Calculated properties

La2Hf2O5Te2 (#139), T = 600 K by r²SCAN+rVV10 -> cubic anharmonic force as a percentage of the harmonic force at classical thermal displacements 22, four-phonon scattering as a percentage of all scattering of heat-carrying phonons 13, percentage of lattice thermal conductivity from wave-like tunnelling 8
Y3Ni8Rh (#166) by DFT (r2SCAN) -> Y 4d PDOS per atom integrated over occupied states 2.2, DOS-weighted average of E − EF over occupied Y 4d states -2.69 eV, Ni 3d PDOS per atom integrated over occupied states 8.8, DOS-weighted average of E − EF over occupied Ni 3d states -1.96 eV, Rh 4d PDOS per atom integrated over occupied states 8.4, DOS-weighted average of E − EF over occupied Rh 4d states -2.73 eV
Ca3Pa2PuAs6 (#12) by r²SCAN+rVV10 -> calculated electronic band gap 0.00 eV
Li4Mg2GeSi3Te4S8 (#1) by hybrid DFT (HSE06) -> calculated electronic band gap 2.60 eV